Computed values

formula	symmetry	method	phonon contribution to the Helmholtz free energy (T = 50 K) [meV atom⁻¹]	phonon contribution to the Helmholtz free energy (T = 100 K) [meV atom⁻¹]	phonon contribution to the Helmholtz free energy (T = 200 K) [meV atom⁻¹]	phonon contribution to the Helmholtz free energy (T = 298 K) [meV atom⁻¹]	phonon contribution to the Helmholtz free energy (T = 600 K) [meV atom⁻¹]	phonon contribution to the Helmholtz free energy (T = 1000 K) [meV atom⁻¹]
Y3AgGeS7	P63	r2SCAN meta-GGA	37	34	17	-10	-134	-358